DFT results

When n-type carriers in TmP$_5$ in P2$_1$/m is calculated with r²SCAN with spin–orbit coupling (remark: The undoped crystal's own electrons and holes change the coefficient by 10 μV/K or more up to 10¹⁹ per cm³ at 600 K and up to 10¹⁹ at 900 K, and the second set's often at heavier doping and lower temperature too. Those values hang on the gap, and on giving electrons and holes the same relaxation time. r2SCAN usually makes a gap too narrow. In the DFT code and without spin-orbit coupling, HSE06 gives these bands a gap of 0.69 eV), the (PF/τ)_max (600 K, abs(S) ≥ 100 μV/K) is 11 ×10¹⁰ W/(m K² s).
When n-type carriers in K$_4$SiO$_4$ in P2$_1$/c is calculated with r²SCAN with spin–orbit coupling, the (S²σ/τ)_max at T = 300 K is 2.9 ×10¹⁰ W/(m K² s), the (S²σ/τ)_max at T = 600 K is 8.2 ×10¹⁰ W/(m K² s) and the (S²σ/τ)_max at T = 900 K is 14 ×10¹⁰ W/(m K² s).
When valence-band holes in Na$_2$ZnSiO$_4$ in Pc is calculated with HSE06 with spin–orbit coupling (remark: The holes are so heavy that they may hop rather than move in bands, which the calculation assumes), the (S²σ/τ)_max at T = 300 K is 13 ×10¹⁰ W/(m K² s), the (S²σ/τ)_max at T = 600 K is 17 ×10¹⁰ W/(m K² s) and the (S²σ/τ)_max at T = 900 K is 17 ×10¹⁰ W/(m K² s).
When valence-band holes in Na$_2$SrMg(PO$_4$)$_2$ in C2/c is calculated with HSE06 with spin–orbit coupling (remark: The holes are so heavy that they may hop rather than move in bands, which the calculation assumes), the (S²σ/τ)_max at T = 900 K is 18 ×10¹⁰ W/(m K² s).
When n-type carriers in Ba$_2$CaIn$_2$As$_4$ in C2/m is calculated with r²SCAN with spin–orbit coupling (remark: The undoped crystal's own electrons and holes change the coefficient by 10 μV/K or more up to 10¹⁸ per cm³ at 600 K and up to 10¹⁹ at 900 K, and the second set's often at heavier doping and lower temperature too. Those values hang on the gap, and on giving electrons and holes the same relaxation time. r2SCAN usually makes a gap too narrow. HSE06 gives these bands a gap of 0.76 eV), the (S²σ/τ)_max at T = 300 K is 6.9 ×10¹⁰ W/(m K² s), the (S²σ/τ)_max at T = 600 K is 19 ×10¹⁰ W/(m K² s) and the (S²σ/τ)_max at T = 900 K is 30 ×10¹⁰ W/(m K² s).
We ran r²SCAN with spin–orbit coupling on valence-band holes in Na$_3$B$_3$O$_4$(OH)$_4$ in Cc (remark: The holes are so heavy that they may hop rather than move in bands, which the calculation assumes) and found that its (S²σ/τ)_max at T = 300 K is 6.2 ×10¹⁰ W/(m K² s), its (S²σ/τ)_max at T = 600 K is 5.3 ×10¹⁰ W/(m K² s) and its (S²σ/τ)_max at T = 900 K is 4.4 ×10¹⁰ W/(m K² s).
When n-type carriers in TeO$_2$ in P$\bar{1}$ is calculated with HSE06 with spin–orbit coupling, the (PF/τ)_max (300 K, abs(S) ≥ 100 μV/K) is 13 ×10¹⁰ W/(m K² s).
We ran HSE06 with spin–orbit coupling on n-type carriers in BaCu$_3$InS$_4$ in Ama2 and found that its (S²σ/τ)_max at T = 300 K is 2.1 ×10¹⁰ W/(m K² s), its (S²σ/τ)_max at T = 600 K is 5.5 ×10¹⁰ W/(m K² s) and its (S²σ/τ)_max at T = 900 K is 9.4 ×10¹⁰ W/(m K² s).
When electron transport in elpasolite Cs2NaBiF6 in Fm-3m, cubic is calculated with HSE06 with spin–orbit coupling, the (S²σ/τ)_max at T = 300 K is 5.3 ×10¹⁰ W/(m K² s), the (S²σ/τ)_max at T = 600 K is 12 ×10¹⁰ W/(m K² s) and the (S²σ/τ)_max at T = 900 K is 14 ×10¹⁰ W/(m K² s).
When n-type carriers in AlPS$_4$ in P222 is calculated with r²SCAN with spin–orbit coupling, the (S²σ/τ)_max at T = 300 K is 12 ×10¹⁰ W/(m K² s), the (S²σ/τ)_max at T = 600 K is 21 ×10¹⁰ W/(m K² s) and the (S²σ/τ)_max at T = 900 K is 24 ×10¹⁰ W/(m K² s).
We ran HSE06 with spin–orbit coupling on valence-band holes in Te$_2$SO$_7$ in Pmn2$_1$ and found that its (S²σ/τ)_max at T = 300 K is 7.8 ×10¹⁰ W/(m K² s), its (S²σ/τ)_max at T = 600 K is 18 ×10¹⁰ W/(m K² s) and its (S²σ/τ)_max at T = 900 K is 25 ×10¹⁰ W/(m K² s).
When valence-band holes in LuOBr in P4/nmm is calculated with HSE06 with spin–orbit coupling, the (S²σ/τ)_max at T = 300 K is 8.2 ×10¹⁰ W/(m K² s), the (S²σ/τ)_max at T = 600 K is 23 ×10¹⁰ W/(m K² s) and the (S²σ/τ)_max at T = 900 K is 38 ×10¹⁰ W/(m K² s).
We ran HSE06 with spin–orbit coupling on n-type carriers in Bi$_{12}$SnO$_{20}$ in I23 and found that its (S²σ/τ)_max at T = 300 K is 6.5 ×10¹⁰ W/(m K² s), its (S²σ/τ)_max at T = 600 K is 15 ×10¹⁰ W/(m K² s) and its (S²σ/τ)_max at T = 900 K is 21 ×10¹⁰ W/(m K² s).
We ran HSE06 with spin–orbit coupling on valence-band holes in MgGaAlTe$_4$ in I$\bar{4}$ and found that its (S²σ/τ)_max at T = 300 K is 7.9 ×10¹⁰ W/(m K² s), its (S²σ/τ)_max at T = 600 K is 23 ×10¹⁰ W/(m K² s) and its (S²σ/τ)_max at T = 900 K is 36 ×10¹⁰ W/(m K² s).
When valence-band holes in AgInSeS in Cc is calculated with HSE06 with spin–orbit coupling, the (PF/τ)_max (300 K, abs(S) ≥ 100 μV/K) is 8.0 ×10¹⁰ W/(m K² s).
When n-type carriers in Cu$_2$HgGeSeS$_3$ in Cm is calculated with r²SCAN with spin–orbit coupling (remark: The undoped crystal's own electrons and holes change the coefficient by 10 μV/K or more up to 10¹⁸ per cm³ at 600 K and up to 10¹⁹ at 900 K, and the second set's often at heavier doping and lower temperature too. Those values hang on the gap, and on giving electrons and holes the same relaxation time. r2SCAN usually makes a gap too narrow. HSE06 gives these bands a gap of 0.95 eV), the (PF/τ)_max (300 K, abs(S) ≥ 100 μV/K) is 0.97 ×10¹⁰ W/(m K² s) and the (PF/τ)_max (600 K, abs(S) ≥ 100 μV/K) is 3.1 ×10¹⁰ W/(m K² s).
When n-type carriers in ordered Mg$_{0.5}$Zn$_{0.5}$O in Pna2$_1$ is calculated with HSE06 with spin–orbit coupling, the (S²σ/τ)_max at T = 300 K is 2.4 ×10¹⁰ W/(m K² s), the (S²σ/τ)_max at T = 600 K is 6.6 ×10¹⁰ W/(m K² s) and the (S²σ/τ)_max at T = 900 K is 12 ×10¹⁰ W/(m K² s).
We ran HSE06 with spin–orbit coupling on holes in Sn5O2(PO4)2 in P-1 and found that its (S²σ/τ)_max at T = 300 K is 6.9 ×10¹⁰ W/(m K² s), its (S²σ/τ)_max at T = 600 K is 12 ×10¹⁰ W/(m K² s) and its (S²σ/τ)_max at T = 900 K is 18 ×10¹⁰ W/(m K² s).
When valence-band holes in Cs$_3$AuGe$_4$ in Pmmn is calculated with r²SCAN with spin–orbit coupling (remark: The undoped crystal's own electrons and holes change the coefficient by 10 μV/K or more up to 10¹⁸ per cm³ at 900 K, and the second set's often at heavier doping and lower temperature too. Those values hang on the gap, and on giving electrons and holes the same relaxation time. r2SCAN usually makes a gap too narrow. HSE06 gives these bands a gap of 1.24 eV), the (S²σ/τ)_max at T = 300 K is 24 ×10¹⁰ W/(m K² s), the (S²σ/τ)_max at T = 600 K is 59 ×10¹⁰ W/(m K² s) and the (S²σ/τ)_max at T = 900 K is 90 ×10¹⁰ W/(m K² s).
We ran r²SCAN with spin–orbit coupling on electrons in Hg2P3Cl in C2/c and found that its (S²σ/τ)_max at T = 300 K is 5.7 ×10¹⁰ W/(m K² s), its (S²σ/τ)_max at T = 600 K is 19 ×10¹⁰ W/(m K² s) and its (S²σ/τ)_max at T = 900 K is 34 ×10¹⁰ W/(m K² s).
When electrons in defect chalcopyrite HgGa2Se4 in I-4 is calculated with HSE06 with spin–orbit coupling, the (S²σ/τ)_max at T = 300 K is 1.6 ×10¹⁰ W/(m K² s), the (S²σ/τ)_max at T = 600 K is 4.6 ×10¹⁰ W/(m K² s) and the (S²σ/τ)_max at T = 900 K is 12 ×10¹⁰ W/(m K² s).
We ran r²SCAN with spin–orbit coupling on valence-band holes in PtS in P4$_2$/m (remark: The undoped crystal's own electrons and holes change the coefficient by 10 μV/K or more up to 10¹⁹ per cm³ at 600 K and up to 10²⁰ at 900 K, and the second set's often at heavier doping and lower temperature too. Those values, of which some even have their sign reversed, hang on the gap, and on giving electrons and holes the same relaxation time. r2SCAN usually makes a gap too narrow. HSE06 gives these bands a gap of 1.19 eV) and found that its (S²σ/τ)_max at T = 300 K is 32 ×10¹⁰ W/(m K² s), its (S²σ/τ)_max at T = 600 K is 61 ×10¹⁰ W/(m K² s) and its (S²σ/τ)_max at T = 900 K is 73 ×10¹⁰ W/(m K² s).
We ran r²SCAN with spin–orbit coupling on electrons in TmAuSn in F-43m (remark: The undoped crystal's own electrons and holes change the coefficient by 10 μV/K or more up to 10²⁰ per cm³ at 300 K, up to 10²⁰ at 600 K and up to 10²⁰ at 900 K, and the second set's often at heavier doping and lower temperature too. Those values hang on the overlap, and on giving electrons and holes the same relaxation time. r2SCAN can close a real gap. In the DFT code and without spin-orbit coupling, HSE06 gives these bands a gap of 0.19 eV) and found that its (S²σ/τ)_max at T = 300 K is 12 ×10¹⁰ W/(m K² s), its (S²σ/τ)_max at T = 600 K is 32 ×10¹⁰ W/(m K² s) and its (S²σ/τ)_max at T = 900 K is 56 ×10¹⁰ W/(m K² s).
We ran r²SCAN with spin–orbit coupling on electrons in Ba3Sr2CaTe6 in C2/m and found that its (S²σ/τ)_max at T = 300 K is 10 ×10¹⁰ W/(m K² s), its (S²σ/τ)_max at T = 600 K is 28 ×10¹⁰ W/(m K² s) and its (S²σ/τ)_max at T = 900 K is 47 ×10¹⁰ W/(m K² s).
When electrons in CaO2 in C2/c is calculated with HSE06 with spin–orbit coupling, the (S²σ/τ)_max at T = 300 K is 17 ×10¹⁰ W/(m K² s), the (S²σ/τ)_max at T = 600 K is 39 ×10¹⁰ W/(m K² s) and the (S²σ/τ)_max at T = 900 K is 57 ×10¹⁰ W/(m K² s).
We ran r²SCAN with spin–orbit coupling on valence-band holes in Ba$_4$PdO$_6$ in R$\bar{3}$c and found that its (S²σ/τ)_max at T = 300 K is 4.6 ×10¹⁰ W/(m K² s), its (S²σ/τ)_max at T = 600 K is 12 ×10¹⁰ W/(m K² s) and its (S²σ/τ)_max at T = 900 K is 18 ×10¹⁰ W/(m K² s).
We ran HSE06 with spin–orbit coupling on valence-band holes in Hg$_3$Te$_2$Br$_2$ in I2$_1$3 and found that its (S²σ/τ)_max at T = 300 K is 29 ×10¹⁰ W/(m K² s), its (S²σ/τ)_max at T = 600 K is 44 ×10¹⁰ W/(m K² s) and its (S²σ/τ)_max at T = 900 K is 49 ×10¹⁰ W/(m K² s).
We ran HSE06 with spin–orbit coupling on n-type carriers in RbGaCl$_4$ in Pnma and found that its (S²σ/τ)_max at T = 300 K is 3.1 ×10¹⁰ W/(m K² s), its (S²σ/τ)_max at T = 600 K is 9.1 ×10¹⁰ W/(m K² s) and its (S²σ/τ)_max at T = 900 K is 17 ×10¹⁰ W/(m K² s).
When n-type carriers in cubic double perovskite Pb$_2$ScTaO$_6$ is calculated with r²SCAN with spin–orbit coupling, the (S²σ/τ)_max at T = 300 K is 7.4 ×10¹⁰ W/(m K² s), the (S²σ/τ)_max at T = 600 K is 20 ×10¹⁰ W/(m K² s) and the (S²σ/τ)_max at T = 900 K is 36 ×10¹⁰ W/(m K² s).
We ran HSE06 with spin–orbit coupling on valence-band holes in Ba$_3$Sc$_2$WO$_9$ in P$\bar{3}$m1 and found that its (S²σ/τ)_max at T = 300 K is 26 ×10¹⁰ W/(m K² s), its (S²σ/τ)_max at T = 600 K is 46 ×10¹⁰ W/(m K² s) and its (S²σ/τ)_max at T = 900 K is 55 ×10¹⁰ W/(m K² s).
When n-type carriers in Ba$_2$SrB$_2$S$_6$ in C2/m is calculated with r²SCAN with spin–orbit coupling, the (S²σ/τ)_max at T = 300 K is 7.6 ×10¹⁰ W/(m K² s), the (S²σ/τ)_max at T = 600 K is 19 ×10¹⁰ W/(m K² s) and the (S²σ/τ)_max at T = 900 K is 28 ×10¹⁰ W/(m K² s).
When valence-band holes in CsNdO$_2$ in P6$_3$/mmc is calculated with r²SCAN with spin–orbit coupling, the (S²σ/τ)_max at T = 300 K is 24 ×10¹⁰ W/(m K² s), the (S²σ/τ)_max at T = 600 K is 31 ×10¹⁰ W/(m K² s) and the (S²σ/τ)_max at T = 900 K is 32 ×10¹⁰ W/(m K² s).